Computed values

[r²SCAN+rVV10 with HSE06 band edges] MgCdTe2 (I-42d), Te on Cd's site (remark: further charges may be stable): (+/2+) thermodynamic transition level above the valence band edge = 0.28 eV, (+/2+) thermodynamic transition level below the conduction band edge = 2.17 eV, (0/+) thermodynamic transition level above the valence band edge = 0.69 eV, (0/+) thermodynamic transition level below the conduction band edge = 1.76 eV, (2−/0) thermodynamic transition level above the valence band edge = 1.67 eV, (2−/0) thermodynamic transition level below the conduction band edge = 0.78 eV
[DFT (r2SCAN)] cubic tantalum iron nitride (Ta4Fe2N) (Fd-3m): volume = 14.0 Å³ per atom
[r²SCAN+rVV10 with HSE06 band edges] monoclinic C8H8O2 (P2_1/c), V_H center, Wyckoff 4e, x = 0.39, y = 0.67, z = 0.68, equilibrated with the competing phases the compound would decompose into: formation energy at the VBM for charge state +1 = 0.54 eV, formation energy at the VBM for charge state 0 = 1.78 eV, formation energy at the VBM for charge state -1 = 3.69 eV
[DFT-PBEsol] MgMo2Se4 (Fd-3m) (remark: not the ground state): bulk modulus B0 = 62 GPa
[r²SCAN+rVV10 with HSE06 band edges] tetragonal AgInGeTe4 (I-4), Ge_In center: 300 K emission peak width (FWHM) for capture of a VBM hole by the 0 charge state = 0.28 eV
[r²SCAN+U] triclinic FeV2(PO4)3 (P-1): shortest P–O bond length = 1.50 angstrom, shortest V–O bond length = 1.84 angstrom, shortest Fe–O bond length = 2.12 angstrom
[DFT (r2SCAN)] tetragonal palladium germanide (Pd2Ge) (I4/mmm): average Bader volume of Pd = 18.0 Å^3, average Bader volume of Ge = 13.4 Å^3
[r²SCAN with spin–orbit coupling] monoclinic KNb(PO4)2 (C2/c): spin-splitting energy ΔE (VB) = 0.00 meV, spin-splitting parameter α of the valence band = 0.00 eV Å, energy separation of the spin-split conduction bands = 0.00 meV, conduction-band spin-splitting constant α = 0.00 eV Å
[DFT-PBEsol] rhombohedral niobium carbide (Nb3C2) (R3m): volume = 12.8 Å³ per atom
[r²SCAN and r²SCAN+rVV10] tetragonal barium strontium bismuth oxide (BaSr3Bi2O) (I4mm): highest linear electro-optical (Pockels) coefficient = 3.05 pm/V, maximum n³r = 75.5 pm/V, max. EO figure of merit n³r/εr (εr parallel to the field) = 4.54 pm/V
[DFT (r2SCAN)] La2PdAg (P21/m): stiffness coefficient c46 = 1.7 GPa
[r²SCAN+rVV10] amorphous Si63Ge26Nb11 oxide (remark: a learned potential made the glass; this method failed its lab check; its conductivities tend to be low): κAF at 600 K = 0.832 W/mK
[OFR2] AgCuIn4 (Fmmm), Pt substituting for Cu, 1 in 4 (remark: doubtful: it includes the strain energy of another functional's geometry): substitution energy E_sub = -1.42 eV
[DFT (r2SCAN)] tetragonal magnesium nickel oxide (MgNi2O4) (I4_1/a), (101) surface, half a plane of Ni termination above Mg, from the bulk band edges: surface ionization potential = 3.76 eV
[r²SCAN+rVV10 and r²SCAN] orthorhombic barium zinc sulfide (Ba2ZnS3) (Pnma): ν of the strongest IR band = 163 cm^-1, highest infrared intensity among the vibrational modes = 390 km/mol, infrared intensity sum = 2052 km/mol, highest longitudinal-optic (LO) polar mode frequency = 328 cm^-1
[DFT (r2SCAN)] monoclinic Rb2RuO2F4 (C2/m): volume = 16.2 Å³ per atom